EAM (force field) run on AlCuAg (P21/m) finished: unit cell volume (Z = 2) = 93.05 Å³